First-principles data

crystal; symmetry; method; remark; result
C15H11N3O3; Cc, no. 9; r2SCAN+rVV10; -; unit-cell volume (Z = 4) 1233 Å³
Bi4Al3GaO12; P2, no. 3; SevenNet-0 (machine-learned potential); -; "unit cell volume 280.4 Å³; number of formula units Z 1"
PbVO3; P4/mmm, no. 123; GGA-PBEsol; -; cell volume (Z = 1) 56.84 Å³
hexagonal YGaO3; P6_3cm, no. 185; HSE; -; "unit cell volume 367.5 Å³; number of formula units Z 6; volume per atom 12.25 Å³"
CrAs2O7; P2_1/c, no. 14; r2SCAN+U; -; "unit cell volume 615.2 Å³; number of atoms in the cell 40; volume per atom 15.38 Å³"
BaSr2Al2MoO9; P-3m1, no. 164; rMS-RPBEl; -; "conventional cell volume 180.2 Å³; number of formula units Z 1; volume per atom 12.02 Å³"
Pb2NbSnO6; I4/m; r²SCAN; doubtful: two programs disagree under PBEsol; "unit cell volume 273.0 Å³; number of atoms in the cell 20"
SrBi2O6; P-31m; optB88-vdW; -; "unit cell volume 146.8 Å³; number of formula units Z 1; volume per atom 16.31 Å³"
Nb3Be2; P4/mbm, no. 127; r²SCAN; -; "conventional cell volume 142.4 Å³; number of formula units Z 2; volume per atom 14.24 Å³"
scheelite-type calcium molybdate; -; LAK; -; cell volume (Z = 4) 314.1 Å³
Sr4Au2N; I4/mmm; r²SCAN; -; volume of the conventional unit cell (Z = 2) 412.7 Å³
Na2LaBiSe3S; Pm; optB88-vdW; -; volume of the unit cell (Z = 1) 219.0 Å³
CsRu2As2; I4/mmm, no. 139; r²SCAN; -; unit-cell volume (10 atoms) 244.4 Å³
InGa2Te4; I-42m, no. 121; GGA-PBEsol; -; "volume of the conventional unit cell 444.3 Å³; number of formula units Z 2; volume per atom 31.73 Å³"
V2MoRuP4; Pc, no. 7; r²SCAN; -; "cell volume 218.2 Å³; number of formula units Z 2"
Al3Ta2N3O4; I-4m2, no. 119; MACE-MPA-0 (machine-learned potential); -; "unit-cell volume 287.1 Å³; number of atoms in the cell 24"